{"compound": "orthorhombic HoFeO3(100)", "system": "outermost layer 2 O, subsurface Ho, from the bulk band edges", "method": "HSE06", "remark": "4f levels left out", "surface electron affinity (EA) [eV]": 3.25}
{"compound": "Y2Ti2O5S2", "space_group": "I4/mmm", "system": "(101) surface, 7.4 Å film", "method": "r2SCAN", "surface electron affinity (EA) [eV]": 3.62}
{"compound": "CuInS2", "space_group": "Pna21", "system": "(010) surface, ending in S over CuIn, from the bulk band edges", "observed": "CuInS2 (chalcopyrite, I-42d): surface electron affinity = 4.04 eV", "method": "r2SCAN", "surface electron affinity (EA) [eV]": 4.67}
{"compound": "α-cristobalite GaPO4(110)", "system": "outermost layer GaO, subsurface O, from the bulk band edges", "method": "HSE06", "surface electron affinity (EA) [eV]": 3.42}
{"compound": "NaReO4", "space_group": "I41/a", "system": "(001) surface, ending in 2 O over NaRe, from the bulk band edges", "method": "r2SCAN", "surface electron affinity (EA) [eV]": 4.35}
{"compound": "Ba3Mn2PtO9(10-11)", "space_group": "R-3m, #166", "system": "outermost layer half a layer of BaO, subsurface Ba, from the bulk band edges", "method": "r2SCAN+U", "surface electron affinity (EA) [eV]": 2.27}
{"compound": "CdAl4As4Se(11-20)", "space_group": "R3m, #160", "system": "6.1 Å film", "method": "N12-SX", "surface electron affinity (EA) [eV]": 4.63}
{"compound": "orthorhombic antiperovskite Ba3SiO(001)", "system": "outermost layer 2 Ba, subsurface Ba, from the bulk band edges", "method": "r2SCAN+rVV10", "surface electron affinity (EA) [eV]": 1.44}